First-principles data

crystal, symmetry, method, remark, result
Hf0.39Zr0.33Al0.28O1.86 glass, -, r2SCAN meta-GGA, a learned potential made the glass, DC dielectric constant 17.570
ZnFe3(P2O7)2, P21/c, r2SCAN+U, -, E_VBM − E_VBM(opposite spin) 0.86 eV; CBM offset between the two spin channels 0.05 eV